1. Cs₂CdSn₃Se₈ (space group P2₁2₁2₁, orthorhombic): r²SCAN+rVV10 unit cell volume (56 atoms) 1872 Å³
2. Ag₂SeS (space group I-42d, tetragonal): r2SCAN meta-GGA conventional cell volume 385.3 Å³, number of formula units Z 4
3. NbPtNi4 (space group F-43m): GGA-PBEsol unit-cell volume 288.0 Å³, number of formula units Z 4
4. copper aluminum diselenide (CuAlSe₂) (space group R3m, rhombohedral): SevenNet-0 (machine-learned potential) unit cell volume (hexagonal axes, Z = 3) 269.0 Å³
5. BPS4 (space group I-4): GGA-PBEsol unit-cell volume (12 atoms) 222.0 Å³, volume per atom 18.50 Å³
6. PtHf2S5 (space group Cmcm): r²SCAN+rVV10 unit-cell volume (32 atoms) 695.7 Å³
7. RbBaNbO₄ (space group P4/nmm, tetragonal): r2SCAN meta-GGA volume of the unit cell 229.3 Å³, number of atoms in the cell 14
8. Ta2AlC MAX phase (space group P63/mmc): r2SCAN meta-GGA cell volume V 114.1 Å³, number of formula units Z 2, volume per atom 14.26 Å³
9. PbGe₉ (space group R3m, rhombohedral): SevenNet-0 (machine-learned potential) conventional cell volume (hexagonal axes) 773.6 Å³, number of formula units Z 3
10. YScS₂ (space group P6₃/mmc, hexagonal): r2SCAN meta-GGA cell volume V (16 atoms) 312.2 Å³
11. V₂AlAs₃ (space group P2₁, monoclinic): r²SCAN+rVV10 unit cell volume 1330 Å³, number of formula units Z 12
12. In₄AsSb₃ (space group Amm2, orthorhombic): SevenNet-l3i5 (machine-learned potential) conventional cell volume 557.5 Å³, number of formula units Z 2, volume per atom 34.84 Å³